DFT results

PBE+D4 run on wurtzite AlN [P63mc], +0.5% (10-10) biaxial strain finished: theoretical smallest direct gap = 4.213 eV [measured: unstrained AlN (wurtzite, P63mc): band gap 6.02 eV (298 K)]